Crystal  Symmetry  Theory  Result
SSc2Se  R-3m  AM05  volume of the unit cell (hexagonal axes) 221.2 Å³; number of formula units Z 3; volume per atom 18.43 Å³
Ge3Hf3Ti2  P6_3/mcm  DFT-PBEsol  volume of the unit cell 275.2 Å³; number of formula units Z 2
Sr2TcO4  I4/mmm  DFT-r2SCAN  volume of the unit cell 191.9 Å³; number of atoms in the cell 14
Cd5SSe4  I-4  Stillinger-Weber (force field)  volume of the unit cell 541.8 Å³; number of formula units Z 2
Sc5Si3  P6_3/mcm  r2SCAN+rVV10  volume of the unit cell (Z = 2) 312.2 Å³
Br8CaCo2Tl  P-1  r2SCAN+U+rVV10  volume of the unit cell 368.4 Å³; number of atoms in the cell 12
pyrochlore lutetium titanate  Fd-3m  r2SCAN+D3(BJ)-ATM  volume of the unit cell 993.8 Å³; number of formula units Z 8; volume per atom 11.29 Å³
GePtU  Imm2  DFT-PBEsol  volume of the unit cell (Z = 4) 224.7 Å³; volume per atom 18.73 Å³
PbHfO3 (lead hafnate)  Amm2  DFT-PBEsol  volume of the unit cell 142.5 Å³; number of atoms in the cell 10
Pb2Pd  I4/mcm  revTPSS  volume of the unit cell 275.0 Å³; number of atoms in the cell 12; volume per atom 22.92 Å³
ClH4InNa2O4  P4/nmm  mBEEF  volume of the unit cell (Z = 2) 316.9 Å³; volume per atom 13.20 Å³
ordered AlP0.5As0.5  R3m  DFT-r2SCAN  volume of the unit cell (hexagonal axes, 12 atoms) 260.7 Å³